r2SCAN+U predicts that a neutral O vacancy (VO) in kutnohorite CaMn(CO3)2 (at the O-rich extreme) has a net moment change of 0.0 Bohr magnetons.

r2SCAN+rVV10 predicts that a neutral Hg vacancy (VHg) in monoclinic Hg2CdS3 [Cc] (Wyckoff position 4a at (0.0, 0.08, -0.0), Hg-rich limit) has a net moment change of 0.0 Bohr magnetons.

r²SCAN predicts that a neutral O vacancy in SrV2O6 [Pnma] (site 4c at 0.28 0.25 0.28, O-rich) has a net moment change of 0.0 Bohr magnetons.

r2SCAN+U gives a neutral O vacancy (VO) in R-phase BiFeO3 (at the O-rich extreme) a net moment change of 2 Bohr magnetons.

r2SCAN+rVV10 gives a neutral Ge vacancy (VGe) in trigonal InGeS3 [P-31m] (at the Ge-rich extreme) a net moment change of 0.0 Bohr magnetons.

r²SCAN predicts that a neutral Ti vacancy in SrTiO3 [Imma] (Ti-rich) has a net moment change of 0.0 Bohr magnetons.

r2SCAN+U predicts that a neutral Ba vacancy (VBa) in triclinic Ba2Ni7F18 [P-1] (at the Ba-rich extreme) has a net moment change of -0.1 Bohr magnetons.

r2SCAN+U gives a neutral Ni vacancy in NiPdF6 [R-3] (Ni-rich) a net moment change of 0.0 Bohr magnetons.